At the PBE level, rock-salt InN in Fm-3m shows a cell volume (8 atoms) of 105.8 Å³.